Computed values

r2SCAN+rVV10 gives HgSb2F12 (space group R-3) a magnetic moment of 0.00 μB per formula unit.
r2SCAN gives Fe6Co4MnNi (space group C2/m) (remark: another spin order may be lower) a magnetic moment per formula unit of 28.86 μB.